When gold indium antimonide (Au6InSb) [P4/mmm] is calculated with DFT (r2SCAN), the energy above the convex hull is 86 meV atom⁻¹, the cohesive energy (E_coh) is 3.18 eV/atom, the DOS at the Fermi level is 0.33 per eV per atom, the Sommerfeld parameter γ from the bare DOS at E_F is 6.32 mJ/(mol K²), the ρ_calc is 15.51 g/cm^3 and the formation energy per atom including spin-orbit coupling is 0.013 eV/atom.